Crystal & Symmetry & Case & Functional & Remark & Result \\
\hline
Ca$_2$In$_6$Pt & #164 & - & r²SCAN & - & free-carrier plasma frequency 4.73 eV; rms band velocity at the Fermi level 7.09 ×10⁵ m/s; ρ·λ 16.3 ×10⁻¹⁶ Ω m²; ω$_p$,min 4.54 eV; largest intraband plasma frequency 4.82 eV; best-axis ρλ 15.9 ×10⁻¹⁶ Ω m² \\
Cu$_3$Ge$_4$RuSr$_2$ & #115 & - & r²SCAN & - & Ru quadrupolar coupling constant C$_Q$ (absolute value) 46.7 MHz; highest nuclear quadrupole resonance frequency of ruthenium 14.0 MHz \\
Ba$_3$Cu$_2$Rh$_4$ & #12 & - & r²SCAN & - & K$_0$ 68 GPa \\
tetragonal AgTcO$_4$(112)/monoclinic InTaO$_4$(010) junction & - & - & r2SCAN+rVV10 & - & work of separation (WoS) 0.70 J m-2; minimum atom–atom distance between film and substrate 2.19 Å; interface dipole potential 0.24 eV \\
bismuth tungstate (Bi$_2$WO$_6$) & #41 & mobile electrons & HSE06 + spin-orbit coupling & - & peak relaxation-time-normalized power factor at 300 K 6.5 ×10¹⁰ W/(m K² s); peak relaxation-time-normalized power factor at 600 K 15 ×10¹⁰ W/(m K² s); peak relaxation-time-normalized power factor at 900 K 23 ×10¹⁰ W/(m K² s) \\
K5NaO2Cl2 & Amm2 & - & r2SCAN+rVV10 & - & energy above hull (E$_{hull}$) 36 meV per atom; energy of cohesion 3.04 eV per atom; density 2.18 g/cm3 \\
Ag2CuIn & Pmmm & - & PBEsol & - & ρ(300 K) 6.4 uOhm cm \\
Fe$_2$PtW & #123 & - & r²SCAN & - & imaginary part of the dielectric constant due to interband transitions at 0.5 eV 94; imaginary part of the dielectric constant due to interband transitions at 0.75 eV 76; imaginary part of the dielectric constant due to interband transitions at 1 eV 60; imaginary part of the dielectric constant due to interband transitions at 1.25 eV 50; imaginary part of the dielectric constant due to interband transitions at 1.5 eV 37; imaginary part of the dielectric constant due to interband transitions at 2 eV 27 \\
potassium hexafluorotechnetate(IV) (K$_2$TcF$_6$) & #164 & - & r²SCAN & - & electron density-of-states effective mass 22 mₑ; effective density of states in the conduction band at 300 K 2.7e+21 cm^-3; ΔE to next CB (same spin) 0.00 eV; m$_h$* 18 mₑ; hole density-of-states effective mass 22 mₑ; N$_V$ (300 K) 2.5e+21 cm^-3 \\
Al$_2$Ge$_2$MgSr & #164 & - & r²SCAN & - & E$_f$ -0.30 eV per atom \\
copper(II) hexafluorozirconate (CuZrF$_6$) & #2 & - & r2SCAN shifted to the HSE06 gap & - & direct absorption edge (α = 1 μm⁻¹) 4.78 eV; calculated absorption edge offset above E$_g$ 0.06 eV; direct absorption edge (α = 10 μm⁻¹) 6.50 eV; direct absorption coefficient at 589 nm 0.00 per μm; limiting efficiency of a 0.5-micrometre-thick solar cell based on the direct absorption spectrum 0.0 % \\
Br$_6$Mo & #148 & external pressure of 8 GPa & LDA & without LO-TO splitting & top zone-centre optical mode 266 1/cm \\